Simulation summary

| Compound | Space group | Functional | Result | experiment |
|---|---|---|---|---|
| Bi2MnSbO8 | Cmmm, No. 65 | r2SCAN+U | energy above the hull (EAH) 156 meV atom⁻¹; electronic density of states at the Fermi level N(EF) 0.19 per eV per atom; bare linear specific-heat coefficient γb 5.4 mJ/(mol K²); crystal density 7.63 g/cc; formation enthalpy with spin-orbit coupling -1.337 eV/atom | - |
| Na7Sr8Mg9 | R-3m, No. 166 | r2SCAN, quasi-harmonic to first order, at constant pressure, with the electrons' part, if any | r2SCAN-calculated heat capacity Cp at 300 K 612 J/(mol K) | - |
| Gd3Ni6Ga2 | Im-3m, No. 229 | a learned potential, harmonic, at constant volume, without any electrons' part, on a structure that the potential relaxed and DFT didn't | harmonic heat capacity at 298 K by a learned potential 262 J/(mol K) | - |
| Y8Si11 | Imm2, No. 44 | r2SCAN, harmonic | harmonic vibrational entropy at 298 K from r2SCAN 519 J/(mol K); highest optical phonon frequency at the Gamma point calculated with r2SCAN without LO/TO splitting 438 cm-1; frequency of the leading phonon instability in r²SCAN (negative, 0 if no mode is unstable) 0 cm-1; r2SCAN frequency of the lowest optical mode at Γ (negative values denote imaginary frequencies) 75 cm-1; average phonon frequency ⟨ω⟩ calculated with r2SCAN 219 cm-1; zero-point vibrational energy (ZPVE) from the r2SCAN meta-GGA 40.8 meV atom⁻¹ | - |
| Sr2Sn | Fm-3m, No. 225 | GGA-PBEsol | lowest optical-branch frequency at the BZ center (negative for an imaginary mode) 108.4 cm-1; average linear CTE at 300 K 14.90 ppm/°C; Grüneisen coefficient at a temperature of 300 K 1.220; constant-pressure heat capacity (Cp) at 300 K 74.79 J/(mol K); entropy at 298.15 K 141.72 J/(mol K) | - |
| NiO | Fm-3m, No. 225 | a learned potential, quasi-harmonic to first order, at constant pressure, on a structure that the potential relaxed and DFT didn't | heat capacity at constant pressure at 300 K by a learned potential 41.0 J/(mol K) | heat capacity = 44.31 J/(mol K) (298 K) |
| MgPt5Sn | P4/mmm, No. 123 | r²SCAN | energy above the hull (EAH) 46 meV atom⁻¹; cohesive energy Ec 5.29 eV/atom; electronic density of states at the Fermi level N(EF) 0.59 per eV per atom; bare linear specific-heat coefficient γb 9.66 mJ/(mol K²); crystal density 15.61 g/cc; formation enthalpy with spin-orbit coupling -0.483 eV/atom | - |
| TaMo2 | Fd-3m, No. 227 | PBEsol+DMFT | γel 8.991 mJ/(mol K²) | - |